First-principles data

Calculations on InGa3Al3As7 [R3m, No. 160] with DFT (LDA) yield a cell volume V (hexagonal axes, 42 atoms) of 966.1 Å³ and a volume per atom of 23.00 Å³.